Computed values

| crystal | space group | method | cohesive energy by diffusion Monte Carlo [eV per atom] |
|---|---|---|---|
| Ba(PF6)2 | P-4m2, No. 115 | diffusion Monte Carlo on cohesion (with LDA's fixed nodes) | 4.41 |